First-principles data

KCuZrS$_3$ [No. 63], magnesium-for-copper substitution, in the growth that favours it most by r2SCAN with HSE06 band edges -> ΔH$_f$ (E$_F$ = E$_{VBM}$ + E$_g$/2) 0.23 eV